DFT results

NbSe2 [P6_3mc, hexagonal] by vdW-DF2 => formation enthalpy -0.79 eV per atom
Zn4SiS6 [Cc] by r2SCAN meta-GGA => formation enthalpy -0.85 eV per atom
PtAu2Cu4 [I4/mmm] by r2SCAN meta-GGA => formation enthalpy -0.02 eV per atom
Pt5Y3Si [Imma, orthorhombic] by r2SCAN meta-GGA => formation enthalpy -1.30 eV per atom
Mg7K7H8F13 [P-4m2, tetragonal] by r2SCAN meta-GGA => formation enthalpy -2.35 eV per atom
BiTaO4 [I41/a] by DFT-LDA (remark: doubtful: it includes the strain energy of another functional's geometry) => formation enthalpy -2.54 eV per atom
Sr5RaSe6 [C2/m, monoclinic] by r2SCAN+rVV10 => formation enthalpy -2.34 eV per atom
BiIn2Te [R-3m, rhombohedral] by rMS-RPBEl => formation enthalpy -0.11 eV per atom
Al3InTe4 [I-42m] by HSE06 hybrid DFT => formation enthalpy -0.18 eV per atom
ZnK4P2S8 [P-1, triclinic] by r2SCAN+rVV10 => formation enthalpy -1.00 eV per atom
SnNiTmLi [F-43m, cubic] by MS0 => formation enthalpy -0.52 eV per atom
NbHf2N2 [R-3m, rhombohedral] by DFT (PBEsol) => formation enthalpy -1.30 eV per atom
Al5Cu2Mg [Immm, orthorhombic] by r2SCAN meta-GGA => formation enthalpy -0.09 eV per atom
PuScBa2O6 [Fm-3m, cubic] by r2SCAN meta-GGA => formation enthalpy -3.37 eV per atom
Pb2Co [I4/mcm, tetragonal] by r2SCAN meta-GGA => formation enthalpy 0.32 eV per atom
Hg2K6O [Fm-3m, cubic] by r2SCAN meta-GGA => formation enthalpy -0.47 eV per atom